hexagonal Y3ZnGa3Ge2 (P-62m) was studied in r2SCAN meta-GGA, where its n(Y 4d) per atom summed over filled states equals 2.2, its occupied Y 4d band center relative to the Fermi level equals -2.72 eV, its n(Zn 3d) per atom summed over filled states equals 9.9, its occupied Zn 3d band center relative to the Fermi level equals -8.15 eV, its n(Ga 4s) per atom summed over filled states equals 1.2 and its occupied Ga 4s band center relative to the Fermi level equals -6.62 eV.
Within HSE06 hybrid DFT, chalcopyrite CuGaTe2 (I-42d) is found to have a calculated band-gap energy of 1.33 eV. Experimentally, it has a band gap of 1.24 eV (300 K, p-type).
GdPdGa (P-62m) was studied in HISS, where its calculated band-gap energy equals 0.00 eV.
Within r2SCAN meta-GGA, orthorhombic CuIrO4 (Cmmm) is found to have a maximum local magnetic moment of 0.67 Bohr magnetons, a magnetization of 0.00 T, a Fermi-level spin polarization magnitude of 0.00 % and a min(E_non-FM) − EFM of -33 meV per magnetic atom.